AsP3 [R3m] by r²SCAN+rVV10 -> unit-cell volume (hexagonal axes, Z = 3) 275.5 Å³, volume per atom 22.96 Å³
Pd3Cu2Ag [P-3m1] by LDA -> unit cell volume 81.02 Å³, number of atoms in the cell 6